With DFT-LDA, we obtain for RuIr intermetallic [P-6m2, #187] a conventional cell volume of 26.81 Å³ and a number of atoms in the cell of 2.